DFT results

[r2SCAN+rVV10] RbZnSb (space group P-6m2): energy spacing of the two uppermost valence bands = 0.00 eV
[r2SCAN+rVV10] ordered GaSb0.5P0.5 (space group P-4m2), T/K = 300: a-axis κph within one 100 nm crystallite = 11 W/mK, lattice thermal conductivity along the b axis within a single 100 nm grain = 11 W/mK, c-axis κph within one 100 nm crystallite = 8.2 W/mK
[HSE06+SOC] perovskite SrHfS3, hole-type charge carriers: maximum S²σ/τ at room temperature = 4.9 ×10¹⁰ W/(m K² s), maximum S²σ/τ at 900 K = 26 ×10¹⁰ W/(m K² s)
[r2SCAN] LaNiBN (space group P4/nmm): CIELAB lightness = 66, CIE 1976 a* coordinate = -1, b* value = -4, chroma (C*ab) = 4
[r2SCAN] CrU2N3 (space group Immm): density of states at the Fermi energy = 0.69 per eV per atom
[DD-RSH-CAM] Be2Si2AsP3 (space group C2), Li_Be: acceptor ionization energy (0/-) = 0.06 eV, E_CBM - E(0/-) = 1.69 eV
[r2SCAN+rVV10] NbIrSe4 (space group Pmn2_1): distance to the convex hull = 0.0 meV atom⁻¹, atomization energy per atom = 4.95 eV atom⁻¹, crystal density = 7.61 g cm⁻³, formation energy with SOC = -0.753 eV atom⁻¹
[PBEsol+DMFT] Co2Pt (space group Cmcm): largest paramagnetic-state d-shell local moment at long times = 0.968 μB, maximum equal-time d-shell moment = 1.689 μB, mass enhancement m*/m = 2.269
[r2SCAN] Gd2OS2 (space group P2_1/c): Weiss temperature = -18 K
[r2SCAN] Ca4Nb2O9 (space group P-1): r2SCAN-calculated gap in the absence of spin-orbit effects = 3.02 eV
[r2SCAN] ZrCuGa (space group P-6m2): NN Cu–Ga separation = 2.44 angstrom, NN Zr–Cu separation = 2.76 angstrom, NN Zr–Ga separation = 2.84 angstrom
[r2SCAN] ScZr3N4 (space group Pm-3m): maximum phonon energy = 67 meV
[r2SCAN+rVV10] HgP2 (space group P63/mmc): distance to the convex hull = 38 meV atom⁻¹, atomization energy per atom = 2.57 eV atom⁻¹, crystal density = 6.46 g cm⁻³, formation energy with SOC = 0.054 eV atom⁻¹
[PBEsol] HgSbTeI(010) (space group Cm), 10.6 Å thin film: surface electron affinity χ = 4.26 eV
[r2SCAN] Ca2ScPd5Zn2 (space group P4/mbm): unscreened plasma frequency = 3.90 eV, root mean square (RMS) electron velocity on the Fermi surface = 5.46 ×10⁵ m/s, ρ0 × λ = 18.8 ×10⁻¹⁶ Ω m², lowest plasma frequency ωp = 3.30 eV, largest principal value of ωp = 4.89 eV, product of resistivity and electron mean free path along the most favourable axis = 12.9 ×10⁻¹⁶ Ω m²
[r2SCAN with HSE06 band edges] AgZn2GaO4 (space group I-42m), N_O, host decomposition products as atomic reservoirs (remark: further charges may be stable): formation energy with the Fermi level at midgap = 4.41 eV
[r2SCAN+rVV10] CsKTl2Cl4 (space group P2/m): distance to the convex hull = 49 meV atom⁻¹, atomization energy per atom = 3.17 eV atom⁻¹, crystal density = 4.39 g cm⁻³, formation energy with SOC = -1.671 eV atom⁻¹
[r2SCAN] MnRh4Al3 (space group Pmmm): average Mn Bader charge = 0.84 e, average Rh Bader charge = -1.74 e, average Al Bader charge = 2.04 e
[r2SCAN] Cs3SmF6 (space group C2/m): electron effective mass m* = 0.51 m_e
[r2SCAN+rVV10 with HSE06 band edges] P63mc AlN(11-20) on R-3m B6O(01-12): valence band step from the substrate to the film = -1.58 eV, conduction band step from the substrate to the film = 1.26 eV
[r2SCAN+U] hexagonal delafossite AgFeO2: ΔE to next VB (same spin) = 0.00 eV
[r2SCAN+U] Sr2CuAtO6 (space group I4/m): net magnetic moment μ = 0.00 μB/atom
[PBEsol] Zn6SeTe5 (space group Pmm2): average volume per atom = 26.9 Å^3/atom
[r2SCAN] alpha-quartz SiO2 (space group P3_221), (H_i + B_Si) complex (remark: B_Si–H_i(-2) is lower with its parts further apart; the host may rearrange around B_Si–H_i(-2)): E(0/2-) - E_VBM = 5.97 eV
[r2SCAN] Ca2ZnAsP (space group Cmc2_1): elastic stiffness C44 = 33.6 GPa, elastic stiffness C55 = 44.2 GPa, elastic stiffness C66 = 43.4 GPa
[HSE06] wurtzite MgTe, at p = 3 GPa: computed Eg^dir = 3.656 eV [lab value: MgTe (β, wurtzite, P63mc) at ambient pressure: band gap = 3.49 eV (direct)]
[r2SCAN] Sc2ZrZn9 (space group R-3m): unscreened plasma frequency = 3.23 eV, root mean square (RMS) electron velocity on the Fermi surface = 3.52 ×10⁵ m/s, ρ0 × λ = 18.0 ×10⁻¹⁶ Ω m², lowest plasma frequency ωp = 3.15 eV, largest principal value of ωp = 3.40 eV, product of resistivity and electron mean free path along the most favourable axis = 17.8 ×10⁻¹⁶ Ω m²
[r2SCAN shifted to the HSE06 gap] Ba2AlTeO6 (space group R-3m): static index of refraction (electronic only) = 1.98, optical permittivity ε_opt = 3.94, n at 589 nm = 2.03, long-wavelength Δn = 0.022, birefringence value (Δn) at λ = 589 nm = 0.023, Abbe no. = 31
[r2SCAN] TiVMoAl (space group F-43m): unscreened plasma frequency = 2.53 eV, root mean square (RMS) electron velocity on the Fermi surface = 3.15 ×10⁵ m/s, ρ0 × λ = 25.8 ×10⁻¹⁶ Ω m², transport spin polarization = 3 %
[r2SCAN] Eu5Ta4O15 (space group P-3m1), 151Eu Mössbauer spectrum: site-averaged isomer shift δIS (rel. to EuF3) = -13.1 mm/s
[r2SCAN] Zn2In2O5 (space group P6_3/mmc): Zn-site Vzz = -1.54 ×10²¹ V/m², quadrupole asymmetry parameter for zinc = 0.00, magnitude of the Zn quadrupole coupling constant = 4.54 MHz, highest NQR transition frequency for Zn = 1.36 MHz
[r2SCAN+U] Ba7Ca2Mn3Cr2O20 (space group C2/m): n(Ba 5p) per atom summed over filled states = 5.9, VBM-referenced center of mass of the occupied Ba 5p partial DOS = -11.48 eV, n(Mn 3d) per atom summed over filled states = 4.8, VBM-referenced center of mass of the occupied Mn 3d partial DOS = -3.84 eV, n(Cr 3d) per atom summed over filled states = 4.0, VBM-referenced center of mass of the occupied Cr 3d partial DOS = -4.99 eV